DFT results

Task: estimate the r2SCAN+rVV10 result for FSiSn (space group No. 13).
Answer: unit cell volume (Z = 24) 1410 Å³

Task: estimate the r2SCAN result for NbNi<sub>2</sub>V<sub>3</sub> (space group No. 42).
Answer: unit-cell volume 320.4 Å³, number of formula units Z 4 and volume per atom 13.35 Å³